Computed values

Task: estimate the r2SCAN result for trigonal Cu$_{2}$ThP$_{2}$ (P$\bar{3}$m1, #164).
Answer: root-mean-square displacement of Th along one axis at 0 K 0.028 Å, root-mean-square displacement of Cu along one axis at 0 K 0.049 Å and root-mean-square displacement of P along one axis at 0 K 0.046 Å